Compound; Symmetry; Functional; Incompressibility [GPa]
Ti2TaPd3; Cmmm, #65; DFT-r2SCAN; 179